orthorhombic AlGaZnO₄ (Imma, no. 74) was studied in DFT-r2SCAN, where its E_form equals -2.45 eV/atom.
rhombohedral RuLaBa₂O₆ (R-3, no. 148) was studied in DFT-r2SCAN, where its E_form equals -2.65 eV/atom.
orthorhombic TcK₅O₄F₂ (Amm2, no. 38) was studied in DFT-r2SCAN, where its E_form equals -2.12 eV/atom.
Within DFT-PBEsol, CoNi2Cu2 (Imm2) is found to have an E_form of 0.06 eV/atom.
Within DFT-r2SCAN, La4O4(O2)3 (C2/m) is found to have an E_form of -2.61 eV/atom.
Mg2Ru3Ga5 (C2/c) was studied in DFT-r2SCAN, where its E_form equals -0.29 eV/atom.
Within LAK, jamesonite (FePb₄Sb₆S₁₄) (remark: it relaxed far from the starting structure) is found to have an E_form of -0.48 eV/atom.
BaAg2GeS4 (I222) (no spin) was studied in DFT-r2SCAN, where its E_form equals -0.93 eV/atom.
Within r2SCAN+rVV10, TlPbNpCl6 (P-31c) is found to have an E_form of -1.80 eV/atom.
orthorhombic Be₂Cu₆Si₃ (Ibam, no. 72) was studied in DFT-r2SCAN, where its E_form equals 0.12 eV/atom.
trigonal Sn₄BiTe₇ (P-3m1, no. 164) was studied in r2SCAN+rVV10, where its E_form equals -0.24 eV/atom.
Within SevenNet-l3i5 (machine-learned potential), tetragonal PbMgLi₂Se₄ (I-4, no. 82) is found to have an E_form of -0.82 eV/atom.
Within DFT-r2SCAN, Rh4Si3As (Cmc21) is found to have an E_form of -0.79 eV/atom.
orthorhombic NiHo₂B₁₀ (Pbam, no. 55) was studied in DFT-r2SCAN, where its E_form equals -0.57 eV/atom.
tetragonal AlGa₆La (P4/mmm, no. 123) was studied in WC, where its E_form equals -0.32 eV/atom.
tetragonal CaLa₂CBi (P4/mmm, no. 123) was studied in optB86b-vdW (remark: doubtful: it includes the strain energy of another functional's geometry), where its E_form equals -0.56 eV/atom.